At the SevenNet-l3i5+D3(BJ) (machine-learned potential) level, YTaN2O (P4mm) shows a cell volume V of 72.05 Å³ and a number of formula units Z of 1.

At the PET-OMat-S (machine-learned potential) level, ordered MgS0.5Te0.5 (P3m1) shows a cell volume (4 atoms) of 113.4 Å³.

At the r2SCAN level, PtGe (P6_3/mmc) shows a unit cell volume (Z = 2) of 68.54 Å³.

At the r²SCAN+SOC level, Al5P2As2Sb (R3m) shows a cell volume V (hexagonal axes) of 693.4 Å³ and a number of formula units Z of 3.

At the HSE06 level, CaBaSb (P4/nmm) shows a cell volume V (6 atoms) of 224.1 Å³.

According to r2SCAN, PtPdSrP (Imm2) has a unit cell volume (Z = 2) of 168.2 Å³.

According to r2SCAN, CaAuCu4 (F-43m) has a cell volume V (Z = 4) of 355.6 Å³.

At the PBE level, AuB3P3 (Pm) shows a unit-cell volume (7 atoms) of 116.0 Å³ and a volume per atom of 16.58 Å³.

At the r²SCAN+D3(BJ)-ATM level, LiAgO (Cmmm) shows a unit cell volume of 143.0 Å³, a number of formula units Z of 4 and a volume per atom of 11.91 Å³.

At the HSE06+D3 level, LiYI2Br2 (P2/m) shows a unit-cell volume of 207.4 Å³, a number of formula units Z of 1 and a volume per atom of 34.57 Å³.

According to PBE, InScO3 (R3c) has a cell volume V (hexagonal axes) of 380.1 Å³, a number of atoms in the cell of 30 and a volume per atom of 12.67 Å³.

According to vdW-DF-cx, Ga2HgSeTe3 (P1) has a volume of the unit cell (7 atoms) of 214.7 Å³.